{"formula": "orthorhombic Hf₃NbMn₄", "sg": "Pmmm, No. 47", "xc": "r²SCAN", "net magnetic moment μ [Bohr magnetons per atom]": 0.77}
{"formula": "MnPS3", "sg": "C2/m", "xc": "revPBE+D3", "remark": "D3 may have made this false; in its own antiferromagnetic order", "net magnetic moment μ [Bohr magnetons per atom]": 0.00}
{"formula": "Fr3Mn2O8", "sg": "R-3m", "xc": "r2SCAN+U", "net magnetic moment μ [Bohr magnetons per atom]": 0.08}
{"formula": "tetragonal Gd₂MoO₆", "sg": "I4̄2m, No. 121", "case": "pressure: 16 GPa", "xc": "r²SCAN", "net magnetic moment μ [Bohr magnetons per atom]": 1.56}
{"formula": "cubic BiCd₂₄Be₇Se₃₂", "sg": "P4̄3m, No. 215", "xc": "r2SCAN+rVV10", "remark": "the magnetic order is undecided", "net magnetic moment μ [Bohr magnetons per atom]": 0.01}
{"formula": "tetragonal VMnFe", "sg": "P4/nmm, No. 129", "xc": "PBEsol", "net magnetic moment μ [Bohr magnetons per atom]": 0.70}
{"formula": "tetragonal AuAlO₂", "sg": "P4₂/mmc, No. 131", "xc": "r2SCAN+rVV10", "net magnetic moment μ [Bohr magnetons per atom]": 0.00}
{"formula": "Co10GeB3", "sg": "Fm-3m", "xc": "r²SCAN", "net magnetic moment μ [Bohr magnetons per atom]": 0.84}
{"formula": "cubic PbUF₆", "sg": "Fm3̄m, No. 225", "xc": "r2SCAN+U", "net magnetic moment μ [Bohr magnetons per atom]": 0.25}
{"formula": "tetragonal Ag₂Co₆CuIrAl₆", "sg": "I4mm, No. 107", "xc": "LDA", "net magnetic moment μ [Bohr magnetons per atom]": 0.43}
{"formula": "Rb2PaSb2S6", "sg": "C2/m", "xc": "r2SCAN+rVV10", "net magnetic moment μ [Bohr magnetons per atom]": 0.09}
{"formula": "tetragonal BeF₂", "sg": "I4₁/a, No. 88", "xc": "r2SCAN0", "net magnetic moment μ [Bohr magnetons per atom]": 0.00}
{"formula": "B2 MnNi", "sg": "Pm-3m", "xc": "r²SCAN", "net magnetic moment μ [Bohr magnetons per atom]": 2.41}
{"formula": "La3BiO6", "sg": "P21/m", "xc": "r²SCAN", "net magnetic moment μ [Bohr magnetons per atom]": 0.00}
{"formula": "monoclinic LaSc₃Si₃", "sg": "Cc, No. 9", "xc": "r²SCAN", "remark": "the magnetic order is undecided", "net magnetic moment μ [Bohr magnetons per atom]": 0.06}
{"formula": "SmHf2N3", "sg": "I4/mmm", "xc": "r²SCAN", "remark": "4f moments left out", "net magnetic moment μ [Bohr magnetons per atom]": 0.00}
{"formula": "CsCl-type ScCo", "xc": "r²SCAN", "net magnetic moment μ [Bohr magnetons per atom]": 0.10}
{"formula": "trigonal Fr₃RbHg₂F₉", "sg": "P3̄m1, No. 164", "xc": "r²SCAN", "net magnetic moment μ [Bohr magnetons per atom]": 0.07}
{"formula": "Ni2InPb2Bi4", "sg": "Pmn21", "xc": "r²SCAN", "net magnetic moment μ [Bohr magnetons per atom]": 0.00}
{"formula": "ZnCoF4", "sg": "P21/c", "xc": "r2SCAN+U", "net magnetic moment μ [Bohr magnetons per atom]": 0.00}
{"formula": "tetragonal La₅AgS₈", "sg": "I4̄, No. 82", "xc": "r2SCANh", "net magnetic moment μ [Bohr magnetons per atom]": 0.00}
{"formula": "ZnBe4O5", "sg": "Imm2", "xc": "r²SCAN", "net magnetic moment μ [Bohr magnetons per atom]": 0.00}
{"formula": "Ba2CoSi2O7", "sg": "P-421m", "xc": "r2SCAN+U", "net magnetic moment μ [Bohr magnetons per atom]": 0.00}
{"formula": "monoclinic La₆Ni₃Cu", "sg": "P2₁/m, No. 11", "xc": "r²SCAN", "net magnetic moment μ [Bohr magnetons per atom]": 0.06}